Electrons in SrSbSe<sub>2</sub>F (P4/nmm) was studied in r2SCAN+SOC (remark: The undoped crystal's own electrons and holes change the coefficient by 10 μV/K or more up to 10¹⁹ per cm³ at 300 K, up to 10²⁰ at 600 K and up to 10²⁰ at 900 K, and the second set's often at heavier doping and lower temperature too. Those values, of which some even have their sign reversed, hang on the gap, and on giving electrons and holes the same relaxation time. r2SCAN usually makes a gap too narrow. HSE06 gives these bands a gap of 0.06 eV), where its S (300 K, doping 1e+18 cm⁻³) equals 4 μV K⁻¹, its S (300 K, doping 1e+19 cm⁻³) equals -92 μV K⁻¹, its S (300 K, doping 1e+20 cm⁻³) equals -82 μV K⁻¹ and its S (300 K, doping 1e+21 cm⁻³) equals -51 μV K⁻¹.
VMnNiIr (Pmmm) was studied in r²SCAN, where its single-crystal elastic constant C11 equals 266 GPa, its single-crystal elastic constant C12 equals 179 GPa, its single-crystal elastic constant C13 equals 146 GPa, its single-crystal elastic constant C22 equals 319 GPa, its single-crystal elastic constant C23 equals 159 GPa and its single-crystal elastic constant C33 equals 244 GPa.
Within r²SCAN, Ba<sub>2</sub>PdAu<sub>3</sub>In<sub>4</sub> (P-4m2) is found to have a ΔE<sub>f</sub> of -0.7 eV/atom.
Within r²SCAN, GaAl<sub>5</sub> (P-3m1) is found to have a c-axis resistivity–mean free path product of 5.657 10⁻¹⁶ Ω m².
An interstitial hydrogen atom (H<sub>i</sub>) in ordered W<sub>0.5</sub>Mo<sub>0.5</sub>Se<sub>2</sub> (Cmm2) was studied in r2SCAN+rVV10 with HSE06 band edges (remark: further charges may be stable), where its E(0/+) - E<sub>VBM</sub> equals 1.02 eV and its donor ionization energy (0/+) equals 0.48 eV.
YZr<sub>2</sub>Ag (P4mm) was studied in r²SCAN, where its real relative permittivity (n² − k²) at 633 nm equals -9.2 and its absorptive part ε<sub>2</sub> of the complex permittivity for 633 nm light equals 20.
Within r2SCAN+rVV10 shifted to the HSE06 gap, K<sub>3</sub>MgCl<sub>5</sub> (I4/mcm) is found to have a refractive index extrapolated to infinite wavelength of 1.60, an electronic part of the relative permittivity (ε<sub>el</sub>) of 2.56, a real part of the complex refractive index at 589 nm of 1.62, a static electronic birefringence of 0.003, a birefringence (λ = 589 nm) of 0.003 and an Abbe number V<sub>d</sub> of 50.
Within r2SCAN+rVV10, BaN (C2/m) (at 300 K) is found to have a 100 × F<sub>cubic</sub>/F<sub>harmonic</sub> at classical thermal displacements of 22 and a percentage contribution of tunneling to thermal conductivity of 9.